compound & space group & functional & result \\
\hline
VCrPt2 & P4/mmm & r2SCAN meta-GGA & E above hull 35 meV per atom; cohesive energy per atom 5.42 eV/atom; Fermi-level density of states 0.70 per eV per atom; bare electronic specific heat coefficient γ 6.60 mJ/(mol K²); D$_{calc}$ 14.33 g/cm³; formation enthalpy with spin-orbit coupling -0.535 eV/atom \\
Pt$_{5}$NiFe$_{6}$ & Immm & r2SCAN meta-GGA & E above hull 8 meV per atom; cohesive energy per atom 5.39 eV/atom; Fermi-level density of states 0.62 per eV per atom; bare electronic specific heat coefficient γ 17.4 mJ/(mol K²); D$_{calc}$ 14.03 g/cm³; formation enthalpy with spin-orbit coupling -0.290 eV/atom \\
TaScGe & P4/nmm & r2SCAN meta-GGA & E above hull 0.0 meV per atom; cohesive energy per atom 5.96 eV/atom; Fermi-level density of states 0.45 per eV per atom; bare electronic specific heat coefficient γ 3.15 mJ/(mol K²); D$_{calc}$ 8.72 g/cm³; formation enthalpy with spin-orbit coupling -0.666 eV/atom \\
Ru$_{2}$Ag$_{2}$O$_{7}$ & Fd$\bar{3}$m & r2SCAN meta-GGA & E above hull 0.0 meV per atom; cohesive energy per atom 4.21 eV/atom; Fermi-level density of states 0.30 per eV per atom; bare electronic specific heat coefficient γ 7.7 mJ/(mol K²); D$_{calc}$ 6.86 g/cm³ \\
NaTl3V2Cl9 & C2/m & r2SCAN+U+rVV10 & E above hull 27 meV per atom; Fermi-level density of states 0.23 per eV per atom; bare electronic specific heat coefficient γ 8.0 mJ/(mol K²); D$_{calc}$ 4.74 g/cm³; formation enthalpy with spin-orbit coupling -1.425 eV/atom \\
Al$_{3}$Au$_{2}$Y$_{2}$ & C2/m & r2SCAN meta-GGA & E above hull 45 meV per atom; cohesive energy per atom 4.45 eV/atom; Fermi-level density of states 0.30 per eV per atom; bare electronic specific heat coefficient γ 4.97 mJ/(mol K²); D$_{calc}$ 7.71 g/cm³; formation enthalpy with spin-orbit coupling -0.786 eV/atom \\
Ni$_{2}$P$_{5}$O$_{15}$ & P2/c & r2SCAN+U & E above hull 70 meV per atom; Fermi-level density of states 0.34 per eV per atom; bare electronic specific heat coefficient γ 17.6 mJ/(mol K²); D$_{calc}$ 3.22 g/cm³ \\
CuAu4Al & Cmmm & r2SCAN meta-GGA & E above hull 62 meV per atom; cohesive energy per atom 3.66 eV/atom; Fermi-level density of states 0.30 per eV per atom; bare electronic specific heat coefficient γ 4.32 mJ/(mol K²); D$_{calc}$ 14.19 g/cm³; formation enthalpy with spin-orbit coupling -0.144 eV/atom \\
Ba2MgZn4Ge3 & P-4m2 & r2SCAN meta-GGA & E above hull 62 meV per atom; cohesive energy per atom 2.73 eV/atom; Fermi-level density of states 0.28 per eV per atom; bare electronic specific heat coefficient γ 6.6 mJ/(mol K²); D$_{calc}$ 5.82 g/cm³ \\
Bi$_{2}$Ag$_{2}$Ba & I4/mmm & r2SCAN+rVV10 & E above hull 66 meV per atom; cohesive energy per atom 3.16 eV/atom; Fermi-level density of states 0.43 per eV per atom; bare electronic specific heat coefficient γ 5.10 mJ/(mol K²); D$_{calc}$ 8.70 g/cm³; formation enthalpy with spin-orbit coupling -0.414 eV/atom \\
RhCu$_{2}$SeS$_{2}$ & C2/m & r2SCAN meta-GGA & E above hull 109 meV per atom; cohesive energy per atom 3.92 eV/atom; Fermi-level density of states 0.59 per eV per atom; bare electronic specific heat coefficient γ 8.40 mJ/(mol K²); D$_{calc}$ 5.75 g/cm³ \\
Zr$_{5}$BBi$_{3}$ & P6$_{3}$/mcm & r2SCAN meta-GGA & E above hull 0.0 meV per atom; cohesive energy per atom 5.20 eV/atom; Fermi-level density of states 0.32 per eV per atom; bare electronic specific heat coefficient γ 6.84 mJ/(mol K²); D$_{calc}$ 9.48 g/cm³; formation enthalpy with spin-orbit coupling -0.558 eV/atom \\
Cu$_{4}$Hf$_{3}$Si$_{6}$ & I4/mmm & r2SCAN meta-GGA & E above hull 0.0 meV per atom; cohesive energy per atom 5.28 eV/atom; Fermi-level density of states 0.21 per eV per atom; bare electronic specific heat coefficient γ 6.5 mJ/(mol K²); D$_{calc}$ 8.38 g/cm³; formation enthalpy with spin-orbit coupling -0.459 eV/atom \\
ZnIrMgSi & P6$_{3}$mc & r2SCAN meta-GGA & E above hull 0.0 meV per atom; cohesive energy per atom 4.33 eV/atom; Fermi-level density of states 0.17 per eV per atom; bare electronic specific heat coefficient γ 1.56 mJ/(mol K²); D$_{calc}$ 8.32 g/cm³; formation enthalpy with spin-orbit coupling -0.571 eV/atom \\
Ra3OsO6 & I4/m & r2SCAN meta-GGA & E above hull 19 meV per atom; cohesive energy per atom 5.20 eV/atom; Fermi-level density of states 0.24 per eV per atom; bare electronic specific heat coefficient γ 5.7 mJ/(mol K²); D$_{calc}$ 8.99 g/cm³; formation enthalpy with spin-orbit coupling -2.247 eV/atom \\
PtCa$_{3}$ & Cmcm & r2SCAN+rVV10 & E above hull 11 meV per atom; cohesive energy per atom 3.79 eV/atom; Fermi-level density of states 0.45 per eV per atom; bare electronic specific heat coefficient γ 4.28 mJ/(mol K²); D$_{calc}$ 4.33 g/cm³; formation enthalpy with spin-orbit coupling -0.577 eV/atom \\